| formula | symmetry | functional | remark | cell volume V (28 atoms) [Å³] |
|---|---|---|---|---|
| CuLaBaO4 | No. 42 | PBEsol | doubtful: it relaxed to a cell whose proportions differ from the given one's by over 8% | 383.3 |